{"compound": "AgIn6Sb", "space_group": "#123", "method": "DFT (r2SCAN)", "cell volume [Å³]": 202.5, "number of atoms in the cell": 8, "volume per atom [Å³]": 25.31}
{"compound": "BaAgScTe3", "space_group": "Cmcm", "method": "r2SCAN+rVV10", "volume of the conventional unit cell [Å³]": 727.2, "number of atoms in the cell": 24}
{"compound": "BaMg2Ge2", "space_group": "#139", "method": "rVV10", "conventional cell volume (Z = 2) [Å³]": 255.1}
{"compound": "Cs2HgSe2", "space_group": "#55", "method": "SCAN", "unit cell volume [Å³]": 411.9, "number of atoms in the cell": 10, "volume per atom [Å³]": 41.19}
{"compound": "YMnPb", "space_group": "P63/mmc", "method": "r2SCAN+rVV10", "volume of the conventional unit cell [Å³]": 140.6, "number of atoms in the cell": 6}
{"compound": "Ga2B3NP4", "space_group": "#160", "method": "DFT (PBEsol)", "unit cell volume (hexagonal axes, Z = 3) [Å³]": 406.4, "volume per atom [Å³]": 13.55}
{"compound": "TlCdAlF6", "space_group": "#74", "method": "DFT (r2SCAN)", "volume of the conventional unit cell [Å³]": 532.1, "number of atoms in the cell": 36}
{"compound": "CaHgZn2Te4", "space_group": "#82", "method": "rev-vdW-DF2", "unit-cell volume [Å³]": 552.5, "number of atoms in the cell": 16}
{"compound": "Hf2VSi2", "space_group": "#127", "method": "DFT (r2SCAN)", "volume of the unit cell [Å³]": 163.4, "number of atoms in the cell": 10}
{"compound": "CaSnP2O8", "space_group": "#12", "method": "MACE-MPA-0 (machine-learned potential)", "unit cell volume (24 atoms) [Å³]": 318.6, "volume per atom [Å³]": 13.28}
{"compound": "Li2Si2O5", "space_group": "#44", "method": "DFT (r2SCAN)", "volume of the unit cell [Å³]": 191.5, "number of atoms in the cell": 18}
{"compound": "MnHfCl6", "space_group": "#148", "method": "hybrid DFT (HSE06)", "volume of the conventional unit cell (hexagonal axes) [Å³]": 608.1, "number of atoms in the cell": 24, "volume per atom [Å³]": 25.34}
{"compound": "Mo2P", "space_group": "#58", "method": "DFT (r2SCAN)", "volume of the unit cell (36 atoms) [Å³]": 518.4}
{"compound": "gray As", "space_group": "#166", "method": "optB86b-vdW", "cell volume V (hexagonal axes, 6 atoms) [Å³]": 131.4, "volume per atom [Å³]": 21.91}
{"compound": "K3Co2Cl7", "space_group": "I4/mmm", "method": "PET-OMat-S (machine-learned potential)", "conventional cell volume [Å³]": 613.4, "number of atoms in the cell": 24}
{"compound": "Ti3Os", "space_group": "#71", "method": "PET-OMat-S (machine-learned potential)", "unit cell volume (8 atoms) [Å³]": 127.3, "volume per atom [Å³]": 15.92}